Li2Tl2STeSe2 (space group P1, no. 1) was studied in GGA-PBEsol, where its unit cell volume equals 217.6 Å³, its number of formula units Z equals 1 and its volume per atom equals 27.20 Å³.